Calculated properties

formula; method; remark; Allen–Feldman (AF) thermal conductivity at T = 300 K [W/(m K)]; thermal diffusivity κ/(ρc) at 300 K [mm²/s]
non-crystalline Zn0.7Zr0.3O1.3; r2SCAN+rVV10; "a learned potential made the glass; this method failed its lab check; its conductivities tend to be low"; 0.896; 0.335
non-crystalline Ti0.55Bi0.45O1.775; r2SCAN+rVV10; "a learned potential made the glass; this method failed its lab check; its conductivities tend to be low"; 0.747; 0.320
non-crystalline In0.2Si0.29Te0.51; r2SCAN+rVV10; "a learned potential made the glass; this method failed its lab check; its conductivities tend to be low"; 0.129; 0.109
non-crystalline Zn0.35In0.33Ga0.32Ox; r2SCAN+rVV10; "a learned potential made the glass; this method failed its lab check; its conductivities tend to be low"; 0.762; 0.297
non-crystalline Ge0.27Se0.73; r2SCAN+rVV10; "a learned potential made the glass; this method failed its lab check; its conductivities tend to be low"; 0.140; 0.113
non-crystalline Ti0.4La0.34Al0.26O1.7; r2SCAN+rVV10; "a learned potential made the glass; this method failed its lab check; its conductivities tend to be low"; 0.898; 0.383
non-crystalline Sn0.51Zn0.35In0.14Ox; r2SCAN+rVV10; "a learned potential made the glass; this method failed its lab check; its conductivities tend to be low"; 0.794; 0.312
non-crystalline Zr0.54La0.31Hf0.15O1.845; r2SCAN+rVV10; "a learned potential made the glass; this method failed its lab check; its conductivities tend to be low"; 0.852; 0.361
non-crystalline Si-H (32 at.% H, balance Si, density 1.842 g/cm³); r2SCAN+rVV10; "a learned potential made the glass; the alloy has partly unmixed; this method failed its lab check; its conductivities tend to be low"; 0.472; 0.300
amorphous 64.9TiO2–21.6La2O3–13.5Nb2O5 (mol%); r2SCAN+rVV10; "a learned potential made the glass; this method failed its lab check; its conductivities tend to be low"; 0.836; 0.354
amorphous Hf42Ti31Ta27 oxide; r2SCAN+rVV10; "a learned potential made the glass; this method failed its lab check; its conductivities tend to be low"; 0.830; 0.331
non-crystalline Sn0.05Ge0.5Sb0.15Te0.3; r2SCAN+rVV10; "a learned potential made the glass; this method failed its lab check; its conductivities tend to be low"; 0.183; 0.134
amorphous B49H30N21 at 2.272 g/cm³; r2SCAN+rVV10; "a learned potential made the glass; this method failed its lab check; its conductivities tend to be low"; 1.36; 0.573
non-crystalline Sb0.31Se0.56S0.13; r2SCAN+rVV10; "a learned potential made the glass; this method failed its lab check; its conductivities tend to be low"; 0.170; 0.126
amorphous Pb19Al15La15Te51 oxide; r2SCAN+rVV10; "a learned potential made the glass; this method failed its lab check; its conductivities tend to be low"; 0.449; 0.227